PET-OMAD-S (machine-learned potential) predicts that strontium palladium hydride (SrPdH$_{4}$) (Immm, No. 71) has a unit cell volume of 141.4 Å³ and a number of atoms in the cell of 12. r2SCAN+rVV10 gives Cs2Pr2PaSe6 (C2/m) a unit-cell volume (Z = 2) of 813.3 Å³ and a volume per atom of 36.97 Å³. r2SCAN predicts that Hf4GaSn2N2 (P-6m2) has a conventional cell volume of 154.5 Å³, a number of formula units Z of 1 and a volume per atom of 17.17 Å³. SevenNet-0 (machine-learned potential) gives gallium aluminum phosphide (Ga$_{3}$AlP$_{4}$) (R3m, No. 160) a conventional cell volume (hexagonal axes) of 1002 Å³ and a number of formula units Z of 6.